Simulation summary

* Co80B13Hf7 metallic glass: r2SCAN (remark: a learned potential made the glass) S_vib at T = 300 K 3.37 k_B per atom, E_ZPE 43.1 meV per atom